{"formula": "RhCo", "sg": "P-6m2", "xc": "LDA (VWN)", "total spin moment per formula unit [μB]": 2.15}